Simulation summary

1. HfZrNiSi2 (No. 12): r²SCAN average Bader volume per Hf atom 15.0 Å³, average Bader volume per Zr atom 13.7 Å³, average Bader volume per Ni atom 14.2 Å³, average Bader volume per Si atom 17.8 Å³
2. SrCaRu2Si4 (Pm): r²SCAN formation energy per atom -0.66 eV atom⁻¹
3. cuprite (Cu2O), complex formed by an O vacancy defect and Na substituting for Cu: HSE06 defect magnetic moment μ in the q = 0 state 0 Bohr magnetons
4. Fr2RbCuF6 (Fm-3m): r²SCAN average Bader volume per Fr atom 37.7 Å³, average Bader volume per Rb atom 23.3 Å³, average Bader volume per Cu atom 7.0 Å³, average Bader volume per F atom 14.9 Å³
5. La2Pd3PtIn2 (No. 156): r²SCAN DOS at E_F with SOC 0.47 per eV per atom
6. La3AlO (No. 221): r2SCAN+rVV10 bulk elastic modulus 73 GPa
7. ScCo6Si4 (P-6m2): r²SCAN first-neighbor distance r(Co–Si) 2.26 angstrom, first-neighbor distance r(Sc–Si) 2.83 angstrom
8. Y2Si3O3N4 (No. 4): r²SCAN optical dielectric constant calculated with r2SCAN 4.12
9. orthorhombic As2O5, n-type carriers: HSE06 with spin–orbit coupling 300 K Seebeck coefficient when doped to 1e+18 carriers per cubic centimeter -375 μV K⁻¹, 300 K Seebeck coefficient when doped to 1e+19 carriers per cubic centimeter -188 μV K⁻¹, 300 K Seebeck coefficient when doped to 1e+20 carriers per cubic centimeter -56 μV K⁻¹
10. AgCu5 (No. 123), at 10 GPa: r²SCAN volume per atom 11.7 Å3/atom
11. HfCoIrGa (F-43m): r²SCAN real permittivity ε′ at 633 nm 11, imaginary permittivity ε″ at 633 nm 12
12. KPt3O6 (No. 65): r²SCAN DOS at E_F with SOC 0.24 per eV per atom, atomisation energy per atom including spin-orbit effects 4.15 eV atom⁻¹
13. C12H36Cl2P4W (No. 121): HSE06 computed direct band gap 2.43 eV
14. Rb3VCl6 (C2/c): r2SCAN+U+rVV10 E_hull 0.0 meV atom⁻¹, crystal density 3.04 g/cm^3
15. C18H14N4S3 (C2/c): r2SCAN+rVV10 shifted to the HSE06 gap computed absorption onset relative to the band gap 0.12 eV, direct-transition absorption onset at α = 10 × 10⁴ cm⁻¹ 2.61 eV, linear absorption coefficient (direct transitions, 589 nm) 0.00 per μm, maximum theoretical PV efficiency for a 0.5-micrometer-thick absorber (direct absorption only) 12.7 %
16. La4AsTe2S (No. 10): r2SCAN+rVV10 average Bader charge of La 1.55 e, average Bader charge of As -1.86 e, average Bader charge of Te -1.36 e, average Bader charge of S -1.60 e
17. K2AuPuO6 (No. 139): r2SCAN+U electron occupation of the 3p subshell per potassium atom 6.0, potassium 3p band centre (filled states only, valence band top at zero) -12.30 eV, electron occupation of the 5d subshell per gold atom 8.6, gold 5d band centre (filled states only, valence band top at zero) -4.08 eV, electron occupation of the 6d subshell per plutonium atom 1.7, plutonium 6d band centre (filled states only, valence band top at zero) -3.86 eV
18. ZnGaAsS (No. 160): r²SCAN (remark: signs depend on the cell's orientation) electro-optical coefficient r33 2.25 pm/V, electro-optical coefficient r22 -1.35 pm/V, electro-optical coefficient r51 -0.99 pm/V, electro-optical coefficient r13 -0.92 pm/V
19. Ba2MgRhO6 (No. 225): HSE06 computed energy gap 1.00 eV
20. Ba3SrN2F2 (No. 8): r²SCAN highest linear electro-optical (Pockels) coefficient 16.7 pm/V, max. electro-optic FOM (n³r) 195 pm/V, maximum electro-optic figure of merit n³r/ε (ε along the field) 5.75 pm/V
21. MnNi7 (No. 123), elements: metals: r²SCAN minimum anti-site pair energy 0.03 eV
22. V2(SO4)3 (No. 15): r2SCAN+U bulk elastic modulus 78 GPa
23. V5CrAl2 (No. 139): r²SCAN zz component of the Cr electric-field-gradient tensor in its principal axis system 3.74 ×10²¹ V/m², asymmetry parameter η of the Cr EFG tensor 0.00, magnitude of the Cr quadrupole coupling constant 13.6 MHz, max. NQR freq. (Cr) 6.79 MHz, zz component of the Al electric-field-gradient tensor in its principal axis system -1.13 ×10²¹ V/m², asymmetry parameter η of the Al EFG tensor 0.00
24. CuAuSeS3 (P21/m): r²SCAN effective electron mass along c* 0.29 mₑ, conduction-band effective mass along a 0.82 mₑ, electron effective mass along [010] 2.7 mₑ